With HSE, we obtain for Li2Si (R-3m) a computed VBM–CBM gap of 0.00 eV.